At the r2SCAN+SOC level, a (001) slab of orthorhombic Au2PdMg8 (space group Immm) (t_film = 6.2 Å) (remark: doubtful) shows a DOS within ~0.2 eV of EF of 0.385 states/eV per atom. According to r²SCAN, hexagonal Zn2PtRhTi2 (space group P-6m2) has a softest optical mode frequency at q = 0 (negative if unstable) of -35.60 cm-1. At the r²SCAN level, a-Si18.7Sr11.3Ta8.9O41.6N19.6 (remark: a learned potential made the glass) shows a ΔE_form of -2.409 eV atom⁻¹. At the r²SCAN level, rhombohedral Sr (space group R-3m) shows a Sr 4d partial density of states at the Fermi level per eV per Sr atom of 0.79. At the B1WC level, orthorhombic CuBiBaS3 (space group Cmcm) shows a calculated Eg of 2.40 eV. According to r2SCAN+rVV10, orthorhombic Ga4BaSe7 (space group Pmn21) has an electron band mass of 0.44 m_0. At the r2SCAN+SOC level, CB electrons in β-Zr2O9P2 shows a thermoelectric power (TEP) at 900 K with doping of 1e+18 per cubic centimetre of -778 μV/K, a thermoelectric power (TEP) at 900 K with doping of 1e+19 per cubic centimetre of -579 μV/K, a thermoelectric power (TEP) at 900 K with doping of 1e+20 per cubic centimetre of -381 μV/K and a thermoelectric power (TEP) at 900 K with doping of 1e+21 per cubic centimetre of -179 μV/K. According to r2SCAN+U+rVV10, rhombohedral Mn3HgI8 (space group R-3m) has an abs(m_spin) on Mn (SOC) of 4.63 μB. At the r²SCAN level, tetragonal Ga4Co5V (space group P4/mmm) shows a dNN(V–Co) of 2.46 Å and a dNN(Co–Ga) of 2.48 Å. At the HSE level, orthorhombic PtMgCuO4 (space group Imma) shows a maximum absolute local magnetic moment on Cu (atomic-sphere integration) of 0.74 μB and a maximum absolute local magnetic moment on O (atomic-sphere integration) of 0.13 μB. At the r²SCAN level, Co6GeB2 (space group Immm) shows a mean formation energy of a set of vacancies of 0.61 eV. According to dielectric-dependent PBE0, an a-Mg0.7Ta0.3O1.45 gate dielectric on GaN (remark: a learned potential made the glass) has a calculated forbidden gap width of the dielectric of 6.243 eV. At the r2SCAN+U level, 1:2 ordered perovskite Nb2CoBa3O9 shows a dν/dP of the highest-wavenumber mode of 6.2 cm-1/GPa, a Grueneisen coefficient of the highest-lying vibrational mode of 1.16, a minimum Grüneisen coefficient of vibrational modes with wavenumbers of at least 50 cm-1 of 0.46 and a volumetric elastic modulus of 147 GPa. At the PET-OMat-S (machine-learned potential) level, In4N3P (space group P3m1) shows a softest optical mode frequency at q = 0 (negative if unstable) of 46.69 cm-1. According to r2SCAN-L, trigonal Te (space group P3121) has a calculated Eg of 0.56 eV. In the lab, it shows a band gap of 0.32 eV (hexagonal, electrical conductivity). At the LDA level, Ba substituting for K in RbK2Cl3 (space group Immm) (25% Ba) shows a calculated widest gap in the density of states around EF of 4.474 eV and a calculated E_LUMO − E_HOMO of 0.000 eV. According to r²SCAN, RhPd3As2 (space group Ibam) has a Rh-site Vzz of 1.90 ×10²¹ V/m², a quadrupole asymmetry parameter for rhodium of 0.22, an As-site Vzz of -9.91 ×10²¹ V/m², a quadrupole asymmetry parameter for arsenic of 0.21, an As quadrupolar coupling constant CQ (absolute value) of 74.5 MHz and a highest As NQR frequency of 37.5 MHz. According to r²SCAN, tetragonal Pd2MgSc3 (space group P4/mmm) has a mean net atomic charge of Sc from Bader analysis of 1.42 e and a mean net atomic charge of Pd from Bader analysis of -2.01 e. According to r2SCAN+rVV10 with HSE06 band edges, a native P interstitial in zinc-blende InP (space group F-43m) has an acceptor ionization energy (0/−1) of 1.32 eV and a (0/−1) CTL below the CBM of 0.09 eV. According to r²SCAN, tetragonal PuRb2O4 (space group I4/mmm) has an electron band mass of 4.10 m_0. According to r²SCAN, Y3Co2Ag (space group P4/mmm) has an Y 4d orbital occupancy per atom of 2.3, a mean energy of the filled yttrium 4d states measured from the Fermi level of -1.73 eV, a Co 3d orbital occupancy per atom of 7.8, a mean energy of the filled cobalt 3d states measured from the Fermi level of -1.80 eV, an Ag 4d orbital occupancy per atom of 9.7 and a mean energy of the filled silver 4d states measured from the Fermi level of -5.21 eV. At the PET-OMAD-S+D3(BJ) (machine-learned potential) level, a neutral S vacancy defect (site 1 of 5) in rhombohedral ordered Hg0.25Zn0.75S0.625Se0.375 (space group R3m) (48 atoms per supercell, pure elements as reference) shows a defect formation enthalpy ΔHf of 0.73 eV. At the PET-OMat-S (machine-learned potential) level, tetragonal Ga3Co4Fe (space group P4/mmm) shows a bulk modulus of 173 GPa. At the r2SCAN with HSE06 band edges level, a Ti5Si3/InGaAs2(001) Schottky contact (remark: this method failed a lab check: a barrier's change between two contacts on one III–V crystal; this method failed a lab check: a barrier's change between two nitrides or other such compounds on Si or Ge) shows a barrier height ΦBn of -0.00414 eV and a barrier height ΦBp of 0.523 eV. According to derived from r2SCAN, and from the RPA on the lowest face (on RPBE's orbitals, with r2SCAN's relaxation), alpha-AlNaO2 has a Griffith fracture toughness (RPA) of 0.665 MPa √m. At the r²SCAN level, orthorhombic PbCdCu2S2Se2 (space group Fmm2) shows a V/N of 23.7 A^3/atom. According to HSE06+SOC, electrons in ZnGeAsP (space group I212121) has a thermoelectric power (TEP) at 300 K with doping of 1e+18 per cubic centimetre of -477 μV/K, a thermoelectric power (TEP) at 300 K with doping of 1e+19 per cubic centimetre of -292 μV/K, a thermoelectric power (TEP) at 300 K with doping of 1e+20 per cubic centimetre of -145 μV/K and a thermoelectric power (TEP) at 300 K with doping of 1e+21 per cubic centimetre of -50 μV/K. According to HSE, Rh2O3(II)-type Fe2O3 (+1% uniaxial deformation along [100]) has a net spin moment of 2.00 μ_B/atom. When unstrained Fe2O3 (γ) is measured, the saturation moment per atom is 0.46 μB. According to HSE, Cl on O's site in Mg3ZnO4 (space group Pmmm) (site 2s at 0.5 0 0.24) has a (+1/0) CTL above the VBM of 4.85 eV and a donor ionization energy (+1/0) of 0.03 eV. According to HSE03, L12 Ni3Si (remark: without LO-TO splitting) has a highest Γ-point phonon frequency of 332 cm-1. At the r2SCAN+SOC level, monoclinic SnTeSe4 (space group P2/m) (remark: The undoped crystal's own electrons and holes change the coefficient by 10 μV/K or more up to 10²⁰ per cm³ at 300 K, up to 10²⁰ at 600 K and up to 10²¹ at 900 K, and the second set's often at heavier doping and lower temperature too. Those values hang on the overlap, and on giving electrons and holes the same relaxation time. r2SCAN can close a real gap. HSE06 gives these bands a gap of 0.22 eV) shows an intrinsic Seebeck coefficient at 300 K with DOS scattering of -81 μV/K, an intrinsic Seebeck coefficient at 600 K with DOS scattering of -80 μV/K and an intrinsic Seebeck coefficient at 900 K with DOS scattering of -74 μV/K. According to r²SCAN, monoclinic BiZrHf2 (space group P21/m) has a N(EF) including spin-orbit coupling of 0.82 per eV per atom.